Simulation summary

We ran r²SCAN on SrCu4Zn8 in I4/mmm and found that its reflectance (450 nm) is 62 %, its reflectance (550 nm) is 68 %, its reflectance (633 nm) is 72 % and its reflectance (650 nm) is 74 %.
When TlAgBaI4 in P21/m is calculated with r²SCAN+rVV10, the quadrupole coupling size (Ba) is 38.1 MHz and the highest NQR line (Ba) is 20.7 MHz.